Computed values

Task: estimate the r²SCAN result for Sc2AlB6 (space group P6/mmm, #191).
Answer: unit cell volume (Z = 1) 85.05 Å³ and volume per atom 9.450 Å³

Q: What does GGA-PBEsol give for wurtzite BAs (space group P63mc)?
A: The unit cell volume is 54.45 Å³ and the number of atoms in the cell is 4.

Q: What does r²SCAN give for TiZrNb2Si2 (space group I4mm)?
A: The unit-cell volume is 207.8 Å³ and the number of atoms in the cell is 12.

Q: What does r²SCAN give for Sc4SnSb3 (space group Pm-3m, #221)?
A: The unit cell volume (8 atoms) is 204.3 Å³ and the volume per atom is 25.54 Å³.

Task: estimate the DFT-LDA result for Ir2Si (space group Fm-3m, #225).
Answer: conventional cell volume (12 atoms) 172.3 Å³

Q: What does PET-MAD-S 1.6 (machine-learned potential) give for wurtzite aluminium antimonide?
A: The unit cell volume is 118.2 Å³ and the number of formula units Z is 2.

Task: estimate the r²SCAN+D3(BJ) result for 18R-stannic selenide (space group R-3m, #166).
Answer: volume of the unit cell (hexagonal axes) 708.9 Å³, number of atoms in the cell 27 and volume per atom 26.26 Å³

Q: What does HSE06+D3 give for polymethylene (CH2) (space group Pnma, #62)?
A: The conventional cell volume (12 atoms) is 87.12 Å³ and the volume per atom is 7.260 Å³.

Task: estimate the r²SCAN result for PtAu3Ga2 (space group Cmc21).
Answer: cell volume 406.3 Å³, number of atoms in the cell 24 and volume per atom 16.93 Å³

Task: estimate the r²SCAN+D3(BJ)-ATM result for thorium monophosphide (ThP) (space group Pm-3m, #221).
Answer: unit-cell volume (2 atoms) 44.49 Å³

Q: What does HISS give for GeS2 (space group I-42d)?
A: The unit cell volume is 287.4 Å³ and the number of atoms in the cell is 12.

Q: What does r²SCAN give for anhydrous magnesium chloride (MgCl2) (space group Pnnm, #58)?
A: The unit cell volume is 128.9 Å³, the number of atoms in the cell is 6 and the volume per atom is 21.49 Å³.